rhombohedral Ba$_{3}$Lu$_{4}$O$_{9}$ (R32) was studied in r²SCAN with the gap of HSE06, with independent particles, where its largest principal static electronic refractive index n(0) equals 1.98 and its single-oscillator energy E$_{0}$ equals 9.4 eV.